Simulation summary

compound & space group & method & VB1–VB2 splitting [eV] \\
\hline
K$_{2}$UOS$_{3}$ & Immm & r²SCAN+rVV10 & 0.41 \\